Calculated properties

BeSnAsP [Cc], holes by HSE06 + SOC => highest power factor normalised by the relaxation time at 300 K 7.0 ×10¹⁰ W/(m K² s), highest power factor normalised by the relaxation time at 600 K 26 ×10¹⁰ W/(m K² s), highest power factor normalised by the relaxation time at 900 K 54 ×10¹⁰ W/(m K² s)